monoclinic HfZrCN (P2₁/m) by DFT (PBEsol) => unit cell volume 96.40 Å³, number of atoms in the cell 8